At the BEEF-vdW level, CdI2-type vanadous chloride (P-3m1) shows a conventional cell volume (Z = 1) of 69.60 Å³.
At the r2SCAN+rVV10 level, BaAgSeF (P4/nmm) shows a unit cell volume of 175.9 Å³ and a number of atoms in the cell of 8.
At the DFT-r2SCAN level, Sc6CO2N3 (C2/m) shows a cell volume (Z = 2) of 274.8 Å³ and a volume per atom of 11.45 Å³.
According to r2SCAN+rVV10, CoBTe3 (C2/m) has a volume of the unit cell of 417.0 Å³ and a number of formula units Z of 4.
At the r2SCAN+rVV10 level, C36H36N2O3Zn (C2) shows a unit cell volume of 1466 Å³ and a number of atoms in the cell of 156.
According to PET-OMAD-S (machine-learned potential), BaLaNiO4 (Cmcm) has a conventional cell volume of 380.8 Å³ and a number of formula units Z of 4.
According to DFT-r2SCAN, Na2CdGeO4 (I-42m) has a unit-cell volume (Z = 2) of 229.6 Å³ and a volume per atom of 14.35 Å³.
At the DFT-r2SCAN level, Mg6PdSn (P4/mmm) shows a unit cell volume (Z = 1) of 160.7 Å³ and a volume per atom of 20.09 Å³.
According to MACE-MPA-0 (machine-learned potential), rock-salt rubidium chloride has a conventional cell volume of 296.1 Å³, a number of atoms in the cell of 8 and a volume per atom of 37.01 Å³.
According to PET-OMat-S (machine-learned potential), B20 manganese silicide (P213) has a unit cell volume (Z = 4) of 92.46 Å³ and a volume per atom of 11.56 Å³.
According to r2SCAN+rVV10, C10H13ClN3O3P (P-1) has a unit cell volume (Z = 2) of 616.3 Å³ and a volume per atom of 9.940 Å³.
At the DFT-PBEsol level, ScTiCu (Cmmm) shows a unit cell volume of 200.1 Å³ and a number of atoms in the cell of 12.
At the PET-OMat-S (machine-learned potential) level, Mg8Ga2SnPb (I4/mmm) shows a unit cell volume of 597.7 Å³ and a number of atoms in the cell of 24.
According to vdW-DF-C09, anatase hafnium dioxide has a unit cell volume of 167.1 Å³, a number of formula units Z of 4 and a volume per atom of 13.92 Å³.
At the MACE-MPA-0+D3(BJ) (machine-learned potential) level, Hf2ZrS2Se4 (C2/m) shows a volume of the conventional unit cell (18 atoms) of 419.1 Å³.
According to BEEF-vdW, YScNi (P-62m) has a volume of the unit cell of 193.2 Å³ and a number of formula units Z of 3.